compound & space group & case & functional & result \\
\hline
Sr2YPt4Zn3 & P-4m2 & - & DFT (r2SCAN) & plasma frequency 3.72 eV; rms Fermi velocity 4.65 ×10⁵ m/s; resistivity times mean free path 19.3 ×10⁻¹⁶ Ω m²; lowest plasma frequency 3.44 eV; highest plasma frequency 3.86 eV; resistivity times mean free path along best axis 18.7 ×10⁻¹⁶ Ω m² \\
La2Ir3In5 & Cmc21 & - & DFT (r2SCAN) & electrons per atom (filled shells, In 5s) 1.1; band centre from the Fermi level (filled shells, In 5s) -5.79 eV; electrons per atom (filled shells, In 5p) 1.9; band centre from the Fermi level (filled shells, In 5p) -3.06 eV \\
TlYZnS3 & Cmcm & - & DFT (r2SCAN) & electrons per atom (filled shells, S 3p) 4.9; band centre from the valence band top (filled shells, S 3p) -2.11 eV \\
Al4PAs3 & Amm2 & at 4 gigapascals & GFN1-xTB (tight binding) & volume 20 Å³/atom \\
N2S4O2 & P-1 & - & r2SCAN+rVV10 & nearest neighbours (S–O) 1.47 Å; nearest neighbours (N–S) 1.54 Å \\
C15H11ClO2 & P-1 & - & r2SCAN+rVV10 & mean electron effective mass 8.80 m_e \\
TlPdIO6 & P312 & - & r2SCAN shifted to the HSE06 gap & calculated onset above band gap 0.44 eV; onset of direct absorption at 10 per μm 2.78 eV; direct absorption at 589 nm 0.00 per μm; efficiency of an ideal solar cell 0.5 μm thick by direct absorption 7.4 % \\
Tl2Cd31Be7S40 & P1 & - & r2SCANh & density 4.70 g/cm³ \\
Cd2ZnSeTe2 & I-4m2 & - & DFT (LDA) & bulk modulus 52 GPa \\
Zr2MnZn & P4/mmm & at 5 gigapascals & r2SCAN+rVV10 & density of states within about 0.2 eV of the Fermi level 0.712 states/eV per atom; mean Fermi velocity 3.532 10⁵ m/s \\
Cs2Pd3Se4 & Fmmm & - & HSE06 + spin-orbit coupling & undoped conductivity over relaxation time (900 K) 0.00022 ×10¹⁸ per Ω m s \\
Sr3RhTi2O9 & P-3m1 & - & DFT (r2SCAN) & bulk over shear modulus 1.80; longitudinal sound speed 7.65 km/s; transverse sound speed 4.32 km/s; mean sound speed 4.81 km/s; Debye temperature 626 K; minimum lattice thermal conductivity 1.7 W/(m K) \\